* IrRuSi$_{2}$Y (I$\bar{4}$m2): r2SCAN L* 73, a* (CIELAB colour) -2, CIELAB b* (+ yellow, − blue) 6, chroma C* 6
* Mg3Pt4Ge4 (Immm): r2SCAN L* 80, a* (CIELAB colour) -2, CIELAB b* (+ yellow, − blue) 4, chroma C* 4
* Sc$_{2}$Zr (R32): r2SCAN L* 79, a* (CIELAB colour) 3, CIELAB b* (+ yellow, − blue) -2, chroma C* 4
* CoFe$_{3}$ (I4/mmm): r2SCAN L* 79, a* (CIELAB colour) 0.00, CIELAB b* (+ yellow, − blue) 3, chroma C* 3
* InLa$_{4}$Pd$_{12}$ (Im$\bar{3}$m): r2SCAN L* 74, a* (CIELAB colour) 1, CIELAB b* (+ yellow, − blue) -3, chroma C* 3
* Ba$_{3}$Mg$_{7}$Zn$_{4}$ (C2/m): r2SCAN L* 85, a* (CIELAB colour) 1, CIELAB b* (+ yellow, − blue) 4, chroma C* 4
* CuNiPtZn (F$\bar{4}$3m): r2SCAN L* 82, a* (CIELAB colour) -2, CIELAB b* (+ yellow, − blue) 4, chroma C* 4
* TiAu4Zn (C2/m): r2SCAN L* 77, a* (CIELAB colour) 2, CIELAB b* (+ yellow, − blue) 4, chroma C* 5
* CaNi$_{6}$Sn$_{6}$ (Immm): r2SCAN L* 74, a* (CIELAB colour) 1, CIELAB b* (+ yellow, − blue) -1, chroma C* 1
* AuNb$_{3}$Sn (P2$_{1}$/m): r2SCAN L* 79, a* (CIELAB colour) 1, CIELAB b* (+ yellow, − blue) 2, chroma C* 2
* BaPtAg2 (R3m): r2SCAN L* 71, a* (CIELAB colour) 3, CIELAB b* (+ yellow, − blue) -3, chroma C* 5
* BaRhZn$_{3}$ (Pm$\bar{3}$m): r2SCAN L* 65, a* (CIELAB colour) -3, CIELAB b* (+ yellow, − blue) -5, chroma C* 6
* Ga$_{2}$Mg$_{3}$Ru (Immm): r2SCAN L* 76, a* (CIELAB colour) 3, CIELAB b* (+ yellow, − blue) 3, chroma C* 5
* YAl2Sn (P4/mmm): r2SCAN L* 85, a* (CIELAB colour) -2, CIELAB b* (+ yellow, − blue) 0.00, chroma C* 2
* La$_{3}$ScSe$_{8}$Y$_{3}$ (R$\bar{3}$m): r2SCAN+rVV10 L* 44, a* (CIELAB colour) 1, CIELAB b* (+ yellow, − blue) 8, chroma C* 8
* BeCu$_{12}$La (Fm$\bar{3}$c): r2SCAN L* 83, a* (CIELAB colour) 3, CIELAB b* (+ yellow, − blue) 4, chroma C* 5
* Ca$_{2}$Co$_{12}$P$_{7}$ (P$\bar{6}$): r2SCAN L* 77, a* (CIELAB colour) 2, CIELAB b* (+ yellow, − blue) 2, chroma C* 3
* AgAuSe$_{2}$ (C2/m): r2SCAN L* 72, a* (CIELAB colour) 2, CIELAB b* (+ yellow, − blue) 3, chroma C* 4
* CoSn$_{2}$Zr$_{6}$ (P$\bar{6}$2m): r2SCAN L* 75, a* (CIELAB colour) 2, CIELAB b* (+ yellow, − blue) 4, chroma C* 4
* Fe2P-type Pt2Ge (P-62m): r2SCAN L* 81, a* (CIELAB colour) -2, CIELAB b* (+ yellow, − blue) 3, chroma C* 3
* CMo$_{2}$PrSi$_{2}$ (P4/mmm): r2SCAN L* 76, a* (CIELAB colour) 3, CIELAB b* (+ yellow, − blue) 5, chroma C* 6
* Ge$_{3}$Ir$_{4}$Sr$_{2}$Ta (P$\bar{4}$m2): r2SCAN L* 71, a* (CIELAB colour) 10, CIELAB b* (+ yellow, − blue) -1, chroma C* 10
* Au$_{4}$BaGa (C2/m): r2SCAN L* 85, a* (CIELAB colour) -2, CIELAB b* (+ yellow, − blue) 7, chroma C* 7
* CuNiSn$_{4}$ (P4/mmm): r2SCAN L* 87, a* (CIELAB colour) 0.00, CIELAB b* (+ yellow, − blue) 5, chroma C* 5
* Au$_{2}$Ga$_{3}$La (C2/m): r2SCAN L* 80, a* (CIELAB colour) 1, CIELAB b* (+ yellow, − blue) 2, chroma C* 3
* Zr3TiC2Se2 (P3m1): r2SCAN L* 70, a* (CIELAB colour) 3, CIELAB b* (+ yellow, − blue) 9, chroma C* 9
* Au$_{5}$PtY$_{6}$ (Immm): r2SCAN L* 68, a* (CIELAB colour) 8, CIELAB b* (+ yellow, − blue) 10, chroma C* 13
* F$_{9}$K$_{3}$LiZn$_{2}$ (P$\bar{3}$m1): r2SCAN L* 8, a* (CIELAB colour) -1, CIELAB b* (+ yellow, − blue) -3, chroma C* 3
* ordered Y$_{3}$BiTe$_{0.5}$Se$_{1.5}$ (C2/m): r2SCAN+rVV10 L* 60, a* (CIELAB colour) 4, CIELAB b* (+ yellow, − blue) -4, chroma C* 6
* CuSbTe$_{3}$ (P2$_{1}$/m): r2SCAN+rVV10 L* 78, a* (CIELAB colour) -3, CIELAB b* (+ yellow, − blue) 1, chroma C* 3
* IrPtGe (F-43m): r2SCAN L* 82, a* (CIELAB colour) -4, CIELAB b* (+ yellow, − blue) 5, chroma C* 6
* Ru$_{5}$V$_{4}$W (P4/mmm): r2SCAN L* 82, a* (CIELAB colour) 0.00, CIELAB b* (+ yellow, − blue) -2, chroma C* 2